First-principles data

According to DFT-LDA, CoRuHfSi [F-43m] has a volume of the unit cell (Z = 4) of 213.4 Å³.